PBEsol+DMFT run on RhAg2CsF6 [R-3], -0.8% uniaxial strain parallel to [11-20] finished: maximum long-time d-shell magnetic moment in the paramagnetic phase = 0.000 μB, maximum short-time (τ = 0) d-shell moment = 0.805 μB
r2SCAN+U run on BaNdMn2O6 [P4/mmm] finished: optical dielectric constant (real part, 633 nm) = 1.2, ε″(633 nm) = 3.6
HSE06 + SOC run on pseudowollastonite-type SrGeO3 [C2/c], holes finished: S at carrier concentration 1e+18 cm⁻³ and T = 600 K = 774 μV K⁻¹, S at carrier concentration 1e+19 cm⁻³ and T = 600 K = 576 μV K⁻¹, S at carrier concentration 1e+20 cm⁻³ and T = 600 K = 378 μV K⁻¹, S at carrier concentration 1e+21 cm⁻³ and T = 600 K = 181 μV K⁻¹
r2SCAN+rVV10 run on C21H14N2O3 [P-1] finished: average net Bader charge per C atom = 0.24 e, average net Bader charge per H atom = 0.07 e, average net Bader charge per O atom = -1.19 e, average net Bader charge per N atom = -1.26 e
r2SCAN+rVV10 with HSE06 band edges run on PbCl2(101) (Pnma) with a ZrTe2(0001) (P-3m1) overlayer (remark: this method failed a lab check: a barrier's change between two metals on one substrate) finished: p-type Schottky barrier height = 2.57 eV
PBE0 run on Hg4Be2TeSe5 [Cm], biaxially strained by -1.5% in the (001) plane finished: calculated electronic band gap = 1.71 eV
r2SCAN+rVV10 run on AlBiSe2F4 [P2_1] finished: heat of formation = -2.35 eV per atom
DFT-r2SCAN run on Fe4Mn [Fmmm], (100) slab finished: vacuum work function = 3.74 eV
DFT-r2SCAN run on NiHfGe [Pnma], (100) slab, outermost layer Hf, subsurface Ni finished: vacuum work function = 2.97 eV
DFT-r2SCAN run on SrCa3Ni [Pm-3m] finished: magnetization M = 0.07 Bohr magnetons per atom
r2SCAN+rVV10 run on C20H14Cl2 [P2_1/c] finished: m_h* (∥ c) = 1.2 m0, hole effective mass along [010] = 2.3 m0, hole effective mass perpendicular to the bc plane = 21 m0
r2SCAN+rVV10 run on InGeTe3 [R-3], evaluated at temperature T = 600 K finished: cubic anharmonic force as a percentage of the harmonic force at classical thermal displacements = 27, four-phonon percentage of the total scattering rate of heat-carrying phonons = 12, Wigner coherence term as a percentage of total κ_L = 14
r2SCAN+rVV10 run on Yb3SbBr3 [Pm-3m] finished: optical dielectric constant (real part, 633 nm) = 6.0, ε″(633 nm) = 2.0
DFT-r2SCAN run on Sc2V3Si4 [Pnma] finished: cell volume per atom = 14.8 Å³/atom
DFT-r2SCAN run on LiYP4O12 [C2/c] finished: vibrational free energy F_vib at T = 50 K = 99 meV/atom, vibrational free energy F_vib at T = 100 K = 98 meV/atom, vibrational free energy F_vib at T = 200 K = 91 meV/atom, vibrational free energy F_vib at T = 298 K = 78 meV/atom, vibrational free energy F_vib at T = 600 K = 10 meV/atom, vibrational free energy F_vib at T = 1000 K = -132 meV/atom
DFT (LDA) run on InAg7 [Fm-3m] finished: heat of formation = -0.04 eV per atom
M06-SX run on Bi2Mg4AsPO12 [Amm2], P = 3 GPa finished: calculated E_g (direct) = 5.410 eV
r2SCAN with HSE06 band edges run on WLa6O12 [R-3], W-on-La antisite finished: unpaired electron number in the q = +3 state = 0.00, unpaired electron number in the q = +2 state = 1, unpaired electron number in the q = 0 state = 1
DFT-r2SCAN run on Zn14AgHf [Amm2] finished: heat of formation = -0.02 eV per atom
the study of adsorption in HSE06+D4 (starting from r2SCAN's structures) run on Nb2ZrC2 [R-3m], (01-15) slab finished: ΔE_O* (HSE06+D4) = -2.928 eV
r2SCAN+rVV10 run on YbCs2Br4 [I4/mmm] finished: hull distance = 8 meV/atom, cohesive energy E_c = 3.53 eV per atom, density ρ = 4.48 g cm⁻³, DFT+SOC formation energy = -2.118 eV per atom
DFT-r2SCAN run on AlZn3Sr2 [Fmmm] finished: mean Sr Bader volume = 20.8 Å^3, mean Zn Bader volume = 28.4 Å^3, mean Al Bader volume = 27.4 Å^3
r2SCAN+rVV10 run on SiO2(100) (I-42d) grown on AlInP2(100) (P-4m2) [zincblende (110)] finished: shortest interatomic distance across the interface = 1.73 angstrom
DFT-PBEsol run on GaAlCdSe3Te [P1] finished: lowest ω_opt(Γ) (< 0 if imaginary) = 56.73 cm^-1, mean electronic dielectric constant ε_∞ = 7.650, directionally averaged long-wavelength refractive index = 2.766
DFT-r2SCAN run on Sn3Ba2O8 [C2/m], O 1s core electrons, reference: IrO2, in space group 136 finished: binding energy relative to the valence band maximum = 528.06 eV, core-level shift = -1.94 eV, ΔBE (initial-state contribution) = -3.55 eV, BE shift due to core-hole screening = 1.61 eV
DFT-r2SCAN run on Mo3VTa4 [Pmmm] finished: volume dependence of the magnetic moment, ∂ln m/∂ln V = 3.57, incompressibility K = 211 GPa
r2SCAN + SOC run on AuCoSb2 [P-3m1] finished: m_orb(Au) for M ∥ c = 0.007 μB, Au orbital moment for magnetization along the a axis = 0.010 μB
DFT-r2SCAN run on AlV [P2_1/m] (remark: The state that began with all its spins parallel has lost its moments, and lies 128 meV per spin above this order in r2SCAN, which is far less than parallel spins do in the model. So its spins don't follow the model, and none of these values can be relied on; may be wrong, to judge by measurements) finished: Néel point = 2170 K, MFA critical temperature T_c = 2800 K, Curie–Weiss temperature = -1890 K, total magnon bandwidth W_mag = 817 meV, fastest spin-wave speed = 230 km s⁻¹
r2SCAN+rVV10 run on Ni3MoAs3 [Pmmn] finished: heat of formation = -0.21 eV per atom
r2SCAN+rVV10 run on SbAsTe3 [Pnma], (103) slab finished: surface energy per unit area = 0.25 J/m2
PET-OMat-S (machine-learned potential) run on Al2Ga3InP6 [P3m1] finished: lowest ω_opt(Γ) (< 0 if imaginary) = 44.08 cm^-1, orientation-averaged phonon thermal conductivity at room temperature = 29.79 W m-1 K-1, lattice contribution to the thermal conductivity normal to the c axis at room temperature = 35.02 W m-1 K-1, phonon thermal conductivity along the c-axis at room temperature = 19.32 W m-1 K-1, orientation-averaged phonon thermal conductivity at room temperature for isotopically pure material = 30.35 W m-1 K-1
DFT-r2SCAN run on SnTaZr [P4/nmm] finished: mean Zr Bader volume = 17.2 Å^3, mean Ta Bader volume = 18.8 Å^3, mean Sn Bader volume = 27.4 Å^3